Compound & Space group & Functional & Remark & Total magnetic moment [μB per formula unit] \\
\hline
SrTeI & P4/nmm, tetragonal & r²SCAN & - & 0.00 \\
MgSiF$_6$ (magnesium hexafluorosilicate) & Fm$\bar{3}$m, cubic & r²SCAN & - & 0.00 \\
NiB$_2$O$_4$ (nickel metaborate) & P6$_1$22, hexagonal & r2SCAN+U & the magnetic order is undecided & 2.00 \\
ZrIrBi & F$\bar{4}$3m, cubic & r²SCAN & - & 0.00 \\